Calculated properties

| Crystal | Space group | Method | Electronic dielectric permittivity εel (r2SCAN meta-GGA) |
|---|---|---|---|
| GaSeBr | Pmn2_1 | r2SCAN | 4.90 |
| Sr2AsCl | R-3m | r2SCAN | 5.02 |